ScInBr$_4$ [C2/m, No. 12] by r2SCAN+rVV10 => calculated band gap 1.60 eV
Li$_3$N(10$\bar{1}$0) grown on SrBr$_2$(100) by r2SCAN+rVV10 => W$_{sep}$ 0.45 J/m^2, shortest nearest-neighbor distance across the interface 2.42 Å, dipole-induced potential shift at the interface -0.12 eV
Ta$_5$Ru$_6$Ga [Immm, No. 71] by r2SCAN meta-GGA => electronic density of states at the Fermi level N(E$_F$) 0.76 per eV per atom
Ca5Pd2Ag [I4/mcm] by r2SCAN meta-GGA => mean imaginary part of the interband dielectric function from 800 to 2500 nm 33
SrCuSeF [P4/nmm, No. 129] by PET-MAD-S 1.6 (machine-learned potential) => polycrystalline shear modulus in the Voigt-Reuss-Hill approximation 31.21 GPa, modulus of elasticity (Hill average) 80.83 GPa, elastic tensor component C$_{11}$ 127.0 GPa, elastic tensor component C$_{12}$ 31.11 GPa, elastic tensor component C$_{13}$ 49.05 GPa, elastic tensor component C$_{33}$ 83.78 GPa
chalcopyrite CuBS$_2$, V$_{\mathrm{B}}$ by r2SCAN with HSE06 band edges => no. of unpaired e⁻ (charge +1) 0.00, no. of unpaired e⁻ (charge 0) 1, no. of unpaired e⁻ (charge -1) 0.00, no. of unpaired e⁻ (charge -2) 1, no. of unpaired e⁻ (charge -3) 0.00
RuTi$_3$Al$_4$ [P4/mmm, No. 123] by MACE-MPA-0 (machine-learned potential) (remark: without LO-TO splitting) => ω$_{max}$(Γ) 309 cm^-1
Bi$_2$WO$_4$(TeO$_3$)$_2$ [C2/c, No. 15], F$_{\mathrm{O}}$, 8f (0.22, -0.0, 0.45), growth conditions giving the lowest defect formation energy by r2SCAN+rVV10 with HSE06 band edges => formation energy E$_f$ of the defect with charge +1 for a Fermi level at the top of the valence band -1.74 eV, formation energy E$_f$ of the defect with charge 0 for a Fermi level at the top of the valence band 1.33 eV, formation energy E$_f$ of the defect with charge -1 for a Fermi level at the top of the valence band 3.72 eV
Au2In3Ga9 [Immm] by r2SCAN meta-GGA => plasma energy 5.88 eV, √⟨v_F²⟩ 8.88 ×10⁵ m/s, ρλ 13.5 ×10⁻¹⁶ Ω m², lowest plasma frequency ω$_p$ 5.49 eV, ω$_p$,max 6.53 eV, ρλ along the most favorable axis 11.5 ×10⁻¹⁶ Ω m²
BaGa$_2$Se$_4$ [Cccm, No. 66] by r2SCAN+rVV10 => E_above_hull 0.0 meV/atom, E$_{coh}$ per atom 4.00 eV per atom, volumetric mass density 4.91 g/cc; vs experimental value: density 4.78 g/cm³ (SrAl2Se4 type, directly measured density)
NaAg$_3$O$_2$ [Ibam, No. 72] by r2SCAN meta-GGA => magnetic moment per atom 0.00 μB/atom
Ca$_2$Ta$_2$O$_7$ [C2/m, No. 12] by r2SCAN meta-GGA => calcium electric field gradient (V$_{zz}$) -1.76 ×10²¹ V/m², η$_Q$(Ca) 0.72, magnitude of the Ca quadrupole coupling constant 1.74 MHz, highest zero-field quadrupole resonance frequency of the Ca nuclei 0.352 MHz, tantalum electric field gradient (V$_{zz}$) 11.3 ×10²¹ V/m², η$_Q$(Ta) 0.53
MgSeO$_4$ [Cmcm, No. 63], V$_{\mathrm{Mg}}$, reservoirs: phases into which the host would decompose by r2SCAN with HSE06 band edges => formation energy E$_f$ of the defect with charge -1 for a Fermi level at the top of the valence band 5.13 eV, formation energy E$_f$ of the defect with charge -2 for a Fermi level at the top of the valence band 7.63 eV
YGaO3 [P63/mmc], holes by HSE06 + SOC => peak thermoelectric power factor per relaxation time at 300 K 10 ×10¹⁰ W/(m K² s), peak thermoelectric power factor per relaxation time at 600 K 38 ×10¹⁰ W/(m K² s), peak thermoelectric power factor per relaxation time at 900 K 55 ×10¹⁰ W/(m K² s)
CuZnPdF$_6$ [P$\bar{3}$1c, No. 163] by r2SCAN meta-GGA => formation enthalpy -1.91 eV per atom
Tl$_3$Ce$_2$ScS$_6$ [C2/m, No. 12] by r2SCAN+rVV10 (remark: One compound that might be among its lowest competing phases, Ce3ScS6 (structure by analogy, space group Pnnm, with 40 atoms in its primitive cell), went uncalculated, so the energy above the hull may be too low) => E_above_hull 19 meV/atom
Bi4PoTe4Se [R3m] by r2SCAN with spin-orbit coupling => energy gap at the r²SCAN level with spin–orbit interaction 0.05 eV
5H-CaAlSi [P-6m2] by r2SCAN meta-GGA => ρλ product along the least favorable axis 52.0 ×10⁻¹⁶ Ω m²
HfTiIr [Imma, No. 74] by r2SCAN meta-GGA => Hf 5d PDOS per atom integrated over occupied states 3.0, hafnium 5d band centre (filled states only, Fermi level at zero) -2.09 eV, Ti 3d PDOS per atom integrated over occupied states 2.9, titanium 3d band centre (filled states only, Fermi level at zero) -1.94 eV, Ir 5d PDOS per atom integrated over occupied states 7.9, iridium 5d band centre (filled states only, Fermi level at zero) -3.47 eV
Ba$_3$W$_2$O$_9$ [R$\bar{3}$c, No. 167], vanadium on the W site by HSE06 hybrid DFT (remark: further charges may be stable) => E(+1/0) - E$_{VBM}$ 1.22 eV, donor ionization energy (+1/0) 3.79 eV, acceptor ionization energy (0/-1) 1.22 eV, E$_{CBM}$ - E(0/-1) 3.79 eV, E(-1/-2) - E$_{VBM}$ 4.03 eV, E$_{CBM}$ - E(-1/-2) 0.98 eV
3R-TaSe$_2$ [R3m, No. 160], at 8 GPa by r2SCAN+D3(BJ) => volume strain ε$_V$ -11.56 %
Mg$_2$Cd$_3$S$_4$Se [R3m, No. 160] by DFT (PBEsol) => lowest zone-center optical phonon frequency (negative if imaginary) 26.72 cm^-1
Ag$_{16}$Sn$_7$TaTe$_{16}$Se$_8$ [Pm, No. 6] by r2SCAN+rVV10 => average volume per atom 30.9 Å^3/atom
RbMn$_4$O$_8$ [C2/m, No. 12] by r2SCAN meta-GGA => formation enthalpy -2.05 eV per atom